Simulation summary

compound  space group  system  method  WF [eV]
Y2Ni3RhGa4  P-4m2, tetragonal  (100)-oriented surface, top layer YNiRhGa2, then YNi2Ga2  r2SCAN  4.17
Sc2RhCuGa4  Amm2, orthorhombic  (102)-oriented surface, top layer a half-occupied layer of Sc, then Ga  r2SCAN  4.14